First-principles data

HSE06 hybrid DFT gives SnRhCuS$_{4}$(0 0 1) [Imma, orthorhombic] (top layer Cu, then Rh$_{2}$S$_{4}$, from the bulk band edges) a VBM depth below vacuum of 6.02 eV.
r2SCAN meta-GGA predicts that Zr$_{2}$Se$_{3}$ [C2/m, monoclinic] has an atomic volume of 23.2 Å³ per atom.
DD-RSH-CAM predicts that a $\mathrm{I_{Te}}$ center in Nb$_{3}$Sb$_{2}$Te$_{5}$ [I$\bar{4}$3m, cubic] (site 12d at 0.25 0.5 0) has a trap level E$_{t}$ − E$_{v}$ (0/1+) of 1.10 eV and a trap depth E$_{c}$ − E$_{t}$ (0/1+) of 0.00 eV.
r2SCAN meta-GGA predicts that SnSiS$_{4}$ [I$\bar{4}$, tetragonal] has a compression modulus of 21 GPa.
HSE06 hybrid DFT predicts that Co2SnBr6 [I4mm] has a theoretical band-gap energy of 2.95 eV.
r2SCAN meta-GGA predicts that La2MoO4(SeO3)2 [P-1] has a 5d-projected electron count per La site in the occupied bands of 1.1, a VBM-referenced center of mass of the occupied La 5d partial DOS of -3.33 eV, a 4f-projected electron count per La site in the occupied bands of 0.2, a VBM-referenced center of mass of the occupied La 4f partial DOS of -2.25 eV, a 4d-projected electron count per Mo site in the occupied bands of 3.4 and a VBM-referenced center of mass of the occupied Mo 4d partial DOS of -4.20 eV.
r2SCAN meta-GGA gives Mn$_{2}$AgS$_{4}$ [P2/m, monoclinic] an Ag 4d PDOS at E$_{F}$ (states/eV/Ag atom) of 0.058, a Mn 3d PDOS at E$_{F}$ (states/eV/Mn atom) of 0.34 and a S 3p PDOS at E$_{F}$ (states/eV/S atom) of 0.29.
r2SCAN meta-GGA predicts that RhCaSi [P2$_{1}$/c, monoclinic] has a ΔE$_{f}$ of -0.85 eV per atom.
GAM predicts that chalcopyrite-type ZnGeP$_{2}$ (-1.5% biaxial strain in the (110) plane) (remark: doubtful) has an electron effective mass of 0.26 m_e.
r2SCAN+rVV10 gives SnSrS$_{2}$(0 1 0) [P2$_{1}$/c, monoclinic] (top layer SrSnS, then S) a half the trace of the surface stress tensor (tensile positive) of 0.4 N/m.
HSE06 hybrid DFT gives the $\mathrm{Mg_{In}}$–$\mathrm{P_{In}}$ pair in zinc-blende InP [F$\bar{4}$3m, cubic] a total magnetic moment in charge state +1 of 0 Bohr magnetons, a total magnetic moment in charge state 0 of 1 Bohr magnetons and a total magnetic moment in charge state -1 of 0 Bohr magnetons.
HSE06 hybrid DFT gives a $\mathrm{S_{F}}$ center in α-AlF$_{3}$ (remark: further charges may be stable) a zero-phonon line for hole capture in charge state -1 of 6.41 eV, a structural relaxation energy after a defect of charge -1 captures a hole of 1.52 eV, an average phonon energy for hole capture in charge state -1 of 71 meV, a lower bound on the electron–phonon coupling strength (Huang–Rhys S) for hole capture at defect charge -1 of 21.5, a classical hole capture barrier from the configuration coordinate diagram (initial charge -1) of 3.94 eV and an E$_{em}$ (radiative h⁺ capture, initial charge -1) of 4.89 eV.
r2SCAN+rVV10 predicts that BaLa2O2 [I4/mmm] has a log-log slope of magnetic moment versus volume of -0.31 and a B of 28.4 GPa.
r2SCAN meta-GGA predicts that VPuO$_{5}$ [C2/c, monoclinic] has a total magnetic moment per atom of 0.43 μ_B/atom.
PBEsol+DMFT gives Zn$_{2}$Ni$_{2}$La$_{4}$BC [I4/mmm, tetragonal] a largest long-lived d-shell local moment in the paramagnetic state of 0.061 Bohr magnetons, a largest instantaneous d-shell magnetic moment of 1.082 Bohr magnetons and a mass enhancement m*/m of 1.072.
M06-SX predicts that Ag$_{3}$Nb [P4/nmm, tetragonal] has a theoretical band-gap energy of 0.00 eV.